DFT results

## SiHCl [P21/m]
HSE results
calculated smallest valence-to-conduction band separation at the same k-point: 3.38 eV

## WON [P21/c], no spin
r²SCAN results
ΔEf: -1.22 eV per atom